DFT results

Formula; Symmetry; Theory; Yttrium 4d density of states at the Fermi energy per eV per yttrium atom; Ruthenium 4d density of states at the Fermi energy per eV per ruthenium atom; Silicon 3p density of states at the Fermi energy per eV per silicon atom
RuY₅Si₂; Pbam; r2SCAN; 0.82; 0.22; 0.23